At the r²SCAN level, ScCo3B2 (P6/mmm) shows a d_NN(Co–B) of 2.03 Å and a d_NN(Sc–B) of 2.84 Å.
According to B1WC, GaInPAs (Pmm2) (at 0.5 GPa) has a calculated bandgap of 1.14 eV.